BaMg5Au3 [Cmcm] by DFT (r2SCAN) -> cell volume V 852.5 Å³, number of formula units Z 4
cesium rubidium sodium sulfide (CsRbNa2S2) [P4mm, No. 99] by DFT (PBEsol) -> cell volume V 170.3 Å³, number of formula units Z 1, volume per atom 28.38 Å³
Ge1 Mg1 Se3 Zn1 [P3m1, No. 156] by WC -> cell volume V (Z = 1) 121.3 Å³
SrCo2Ge2 [I4/mmm] by PET-OMat-S (machine-learned potential) -> cell volume V 179.0 Å³, number of atoms in the cell 10, volume per atom 17.90 Å³